| crystal | symmetry | functional | result |
|---|---|---|---|
| Al4Si | I4/m | r2SCAN meta-GGA | Fermi-level DOS projected onto Al 3p orbitals (per eV per Al atom) 0.24; Fermi-level DOS projected onto Si 3p orbitals (per eV per Si atom) 0.29 |
| ScTi2Te4 | C2/m | r2SCAN+rVV10 | Fermi-level DOS projected onto Sc 3d orbitals (per eV per Sc atom) 0.55; Fermi-level DOS projected onto Ti 3d orbitals (per eV per Ti atom) 0.97; Fermi-level DOS projected onto Te 5s orbitals (per eV per Te atom) 0.003; Fermi-level DOS projected onto Te 5p orbitals (per eV per Te atom) 0.048 |
| Ca8Mg2Zn | C2/m | r2SCAN meta-GGA | Fermi-level DOS projected onto Ca 3d orbitals (per eV per Ca atom) 0.97; Fermi-level DOS projected onto Zn 3d orbitals (per eV per Zn atom) 0.006 |
| Y3AgS | Pnma | r2SCAN+rVV10 | Fermi-level DOS projected onto Y 4d orbitals (per eV per Y atom) 0.77; Fermi-level DOS projected onto Ag 4d orbitals (per eV per Ag atom) 0.048; Fermi-level DOS projected onto S 3p orbitals (per eV per S atom) 0.047 |
| Ba3Au2In4 | C2/m | r2SCAN meta-GGA | Fermi-level DOS projected onto Ba 5d orbitals (per eV per Ba atom) 0.55; Fermi-level DOS projected onto Au 5d orbitals (per eV per Au atom) 0.075; Fermi-level DOS projected onto In 5s orbitals (per eV per In atom) 0.036; Fermi-level DOS projected onto In 5p orbitals (per eV per In atom) 0.83 |
| La2Pt3InGa4 | P-4m2 | r2SCAN meta-GGA | Fermi-level DOS projected onto La 5d orbitals (per eV per La atom) 0.72; Fermi-level DOS projected onto La 4f orbitals (per eV per La atom) 0.083; Fermi-level DOS projected onto Pt 5d orbitals (per eV per Pt atom) 0.26; Fermi-level DOS projected onto In 5s orbitals (per eV per In atom) 0.019; Fermi-level DOS projected onto In 5p orbitals (per eV per In atom) 0.26; Fermi-level DOS projected onto Ga 4s orbitals (per eV per Ga atom) 0.034 |
| NiPd2Sn6 | P21/c | r2SCAN meta-GGA | Fermi-level DOS projected onto Ni 3d orbitals (per eV per Ni atom) 0.35; Fermi-level DOS projected onto Pd 4d orbitals (per eV per Pd atom) 0.19; Fermi-level DOS projected onto Sn 5s orbitals (per eV per Sn atom) 0.088; Fermi-level DOS projected onto Sn 5p orbitals (per eV per Sn atom) 0.31 |
| PtCu2 | I41/amd | r2SCAN meta-GGA | Fermi-level DOS projected onto Pt 5d orbitals (per eV per Pt atom) 0.73; Fermi-level DOS projected onto Cu 3d orbitals (per eV per Cu atom) 0.22 |
| Ti3PdPt2Zn2Al | Amm2 | r2SCAN meta-GGA | Fermi-level DOS projected onto Ti 3d orbitals (per eV per Ti atom) 0.63; Fermi-level DOS projected onto Pd 4d orbitals (per eV per Pd atom) 0.16; Fermi-level DOS projected onto Pt 5d orbitals (per eV per Pt atom) 0.13; Fermi-level DOS projected onto Zn 3d orbitals (per eV per Zn atom) 0.006; Fermi-level DOS projected onto Al 3p orbitals (per eV per Al atom) 0.17 |
| Ta4Ru5Ga | P4/mmm | r2SCAN meta-GGA | Fermi-level DOS projected onto Ta 5d orbitals (per eV per Ta atom) 0.72; Fermi-level DOS projected onto Ru 4d orbitals (per eV per Ru atom) 0.54; Fermi-level DOS projected onto Ga 4s orbitals (per eV per Ga atom) 0.021; Fermi-level DOS projected onto Ga 4p orbitals (per eV per Ga atom) 0.074 |
| La4CoMn3O12 | P-1 | r2SCAN+U | Fermi-level DOS projected onto La 5d orbitals (per eV per La atom) 0.001; Fermi-level DOS projected onto La 4f orbitals (per eV per La atom) 0.001; Fermi-level DOS projected onto Co 3d orbitals (per eV per Co atom) 0.003; Fermi-level DOS projected onto Mn 3d orbitals (per eV per Mn atom) 0.055; Fermi-level DOS projected onto O 2p orbitals (per eV per O atom) 0.012 |
| Sr2RhIr3Sb4 | P-4m2 | r2SCAN meta-GGA | Fermi-level DOS projected onto Sr 4d orbitals (per eV per Sr atom) 0.32; Fermi-level DOS projected onto Rh 4d orbitals (per eV per Rh atom) 0.63; Fermi-level DOS projected onto Ir 5d orbitals (per eV per Ir atom) 0.45; Fermi-level DOS projected onto Sb 5s orbitals (per eV per Sb atom) 0.020; Fermi-level DOS projected onto Sb 5p orbitals (per eV per Sb atom) 0.30 |